{"compound": "MnPd7", "space_group": "Cmmm", "method": "r2SCAN", "shear modulus [GPa]": 61.6, "Young's modulus E [GPa]": 165, "Poisson's ratio": 0.34, "D_calc [g cm⁻³]": 11.1, "bulk modulus under hydrostatic loading [GPa]": 173, "universal anisotropy index (5G_V/G_R + K_V/K_R − 6)": 0.94}
{"compound": "C12H12Br2CdN2O2", "space_group": "#2", "system": "vacant oxygen site, Δμ from equilibrium with the host's decomposition products", "method": "r2SCAN+rVV10 with HSE06 band edges", "E_form (E_F at midgap) [eV]": 0.23}